With r2SCAN+rVV10, we obtain for tetragonal BaCu$_{2}$Bi$_{2}$ [P4/nmm] an average Ba Bader charge of 1.26 e, an average Cu Bader charge of -0.14 e and an average Bi Bader charge of -0.48 e.
With r2SCAN+rVV10 with HSE06 band edges, we obtain for 1L-BiOBr on an Ir(111) electrode (remark: this method failed a lab check: a barrier's change between two contacts, against spectra) a p-type Schottky barrier of 3.065 eV.
With DFT (r2SCAN), we obtain for orthorhombic AcGa [Cmcm] a spectral reflectance R(λ) at 450 nm of 55 %, a spectral reflectance R(λ) at 550 nm of 51 %, a spectral reflectance R(λ) at 633 nm of 51 % and a spectral reflectance R(λ) at 650 nm of 51 %.
With r2SCAN+rVV10, we obtain for the neutral $\mathrm{V_{Te}}$ defect in hexagonal ZnTe [P6$_{4}$22] (Te-rich) a defect formation enthalpy ΔH$_{f}$ of 3.0 eV.
Calculations on chalcopyrite CuBS$_{2}$ (T/K = 600) with DFT (r2SCAN) yield a size of cubic forces relative to harmonic forces in per cent for classical thermal motion of 22, a percentage share of four-phonon interactions in the scattering of heat-conducting phonons of 14 and a coherences' conductivity κ$_{C}$ as a percentage of total lattice thermal conductivity of 7.
With r2SCAN+rVV10 with HSE06 band edges, we obtain for Pmc21 AlInN2(010) [wurtzite (10-10)] on Pnma SrGd2O4(101) (remark: 4f levels left out) a VBO (film relative to the substrate) of 1.68 eV and a CBO (film relative to the substrate) of -0.90 eV.
With DFT (r2SCAN), we obtain for tetragonal Ta$_{2}$Pt$_{9}$In [P4/mmm] a mean atoms-in-molecules (AIM) basin volume for Ta of 11.7 Å³, a mean atoms-in-molecules (AIM) basin volume for Pt of 17.0 Å³ and a mean atoms-in-molecules (AIM) basin volume for In of 13.5 Å³.
Calculations on tetragonal CoPd$_{3}$Cu$_{2}$(001) [P4/mmm] (outermost layer Cu, subsurface Pd and Co) with DFT (r2SCAN) yield a workfunction of 4.4 eV.
With DFT (r2SCAN), we obtain for cubic NbPtGa [F$\bar{4}$3m] (remark: signs depend on the cell's orientation) a Pockels coefficient r$_{41}$ of -3.01 pm/V.
Calculations on NaSrCrF6 [P21/c] with r2SCAN+U yield an elastic modulus c$_{11}$ of 88.9 GPa, an elastic modulus c$_{12}$ of 47.7 GPa, an elastic modulus c$_{13}$ of 33.3 GPa, an elastic modulus c$_{22}$ of 92.9 GPa, an elastic modulus c$_{23}$ of 41.2 GPa and an elastic modulus c$_{33}$ of 72.7 GPa.
Calculations on rhombohedral BaTiF$_{6}$ [R$\bar{3}$m] with DFT (r2SCAN) yield a bulk modulus divided by modulus of rigidity of 2.18, a P-wave velocity V$_{P}$ of 4.66 km/s, a transverse wave speed c$_{T}$ of 2.49 km/s, an average acoustic velocity of 2.78 km/s, a Debye temperature of 341 K and a minimum lattice thermal conductivity of 0.91 W/m-K.
Calculations on orthorhombic Fe$_{3}$BO$_{6}$ [Pnma] with r2SCAN+U shifted to the HSE06 gap yield a lowest photon energy with direct absorption coefficient α$_{dir}$ ≥ 1 μm⁻¹ of 3.44 eV, a theoretical absorption onset relative to the band gap of 0.30 eV, a lowest photon energy with direct absorption coefficient α$_{dir}$ ≥ 10 μm⁻¹ of 3.69 eV, a direct optical absorption coefficient α at λ = 589 nm of 0.00 per μm and an ideal solar cell efficiency for a 0.5 μm thick absorber with direct absorption only of 1.6 %.
With DFT (r2SCAN), we obtain for triclinic Ni$_{2}$RuSe$_{4}$ [P$\bar{1}$] a V$_{zz}$(Ni) of -4.59 ×10²¹ V/m², an EFG asymmetry parameter η at the Ni site of 0.69, a modulus of the nickel nuclear quadrupole coupling e²Qq/h of 18.0 MHz, a position of the highest-frequency peak in the nickel NQR spectrum of 9.69 MHz, a V$_{zz}$(Ru) of 5.95 ×10²¹ V/m² and an EFG asymmetry parameter η at the Ru site of 0.94.
Calculations on monoclinic Mn$_{4}$Fe$_{8}$CoNi [C2] with DFT (PBEsol) (remark: doubtful) yield a cell parameter a of 4.238 Å, a lattice parameter b of 17.09 Å, a unit-cell parameter c of 4.237 Å, a volumetric mass density of 9.044 g/cm^3, a mean NN distance of 2.421 Å and an interaxial angle β in the conventional cell of 110.2 deg.
With DFT (r2SCAN), we obtain for the Ag 3d core level of cubic Ag$_{3}$PO$_{4}$ (reference: silver, in space group 225) a BE relative to the VBM of 367.29 eV, a XPS chemical shift of -1.01 eV, a core-level shift excluding final-state screening of -2.62 eV and a final-state contribution to the CLS of 1.61 eV.
Calculations on triclinic FrCoF$_{4}$ [P$\bar{1}$] with r2SCAN+U yield a m$_{e}$* (DOS) of 30 m_e, an effective density of states for electrons at room temperature of 4e+21 cm⁻³, a CB1–CB2 separation within the CBM spin channel of 0.03 eV, a hole mass of 45 m_e, a density-of-states mass m$_{d}$* for holes of 19 m_e and a N$_{V}$ (300 K) of 2.1e+21 cm⁻³.